{"compound": "gold(III) oxide", "space_group": "Fdd2, #43", "method": "HSE06 hybrid DFT", "calculated smallest direct gap [eV]": 2.81, "calculated fundamental gap including spin–orbit effects [eV]": 2.51, "calculated Eg^dir (with SOC) [eV]": 2.74}
{"compound": "intermetallic Sr2PdPt3Al4", "space_group": "P-4m2, #115", "method": "r2SCAN meta-GGA", "atomic volume [Å3/atom]": 19.8}
{"compound": "intermetallic NaLi6Cu6", "space_group": "Immm, #71", "method": "r²SCAN+rVV10", "atomic volume [Å3/atom]": 14.4}
{"compound": "intermetallic Y4MgCu", "space_group": "F-43m, #216", "method": "r2SCAN meta-GGA", "magnetization M [μ_B/atom]": 0.07}
{"compound": "CsAgHfTe2Se", "space_group": "P21/m", "method": "r²SCAN+rVV10", "Cs-site Vzz [×10²¹ V/m²]": 6.15, "asymmetry parameter of the electric field gradient at Cs": 0.75, "size of the Cs NMR quadrupolar coupling CQ [MHz]": 0.510, "maximum cesium nuclear quadrupole resonance (NQR) frequency [MHz]": 0.103, "Ag-site Vzz [×10²¹ V/m²]": -0.80, "asymmetry parameter of the electric field gradient at Ag": 0.77}
{"compound": "lanthanum zirconium sulfide La2ZrS5", "space_group": "Pnma, #62", "method": "r²SCAN+rVV10", "shear modulus μ [GPa]": 43, "elastic modulus (E) [GPa]": 110}
{"compound": "Y4SiCBi", "space_group": "Cmcm, #63", "method": "r2SCAN meta-GGA", "Si-site Vzz [×10²¹ V/m²]": -2.14, "asymmetry parameter of the electric field gradient at Si": 0.03, "C-site Vzz [×10²¹ V/m²]": 0.89, "asymmetry parameter of the electric field gradient at C": 0.05, "Bi-site Vzz [×10²¹ V/m²]": -21.8, "asymmetry parameter of the electric field gradient at Bi": 0.18}
{"compound": "Ca3Mn2N4", "space_group": "Pnna", "method": "HSE06 hybrid DFT", "calculated smallest direct gap [eV]": 1.36}
{"compound": "SrCaSCl2", "space_group": "P2/m", "method": "rVV10", "calculated smallest valence-to-conduction band gap at the same k-point [eV]": 3.534}
{"compound": "K3H3BrCl2I3", "space_group": "P1", "method": "DFT (PBEsol)", "electron effective mass m* [m₀]": 0.39}
{"compound": "PbAc3Te2", "space_group": "Immm", "method": "r²SCAN+rVV10", "density of states at the Fermi energy including spin-orbit interaction [per eV per atom]": 0.35}
{"compound": "barium hafnium vanadium oxide Ba3Hf2VO9", "space_group": "C2/m, #12", "method": "r²SCAN+U", "vibrational free energy at 50 K [meV/atom]": 55, "vibrational free energy at 100 K [meV/atom]": 52, "vibrational free energy at 200 K [meV/atom]": 41, "vibrational free energy at 298 K [meV/atom]": 20, "vibrational free energy at 600 K [meV/atom]": -81, "vibrational free energy at 1000 K [meV/atom]": -271}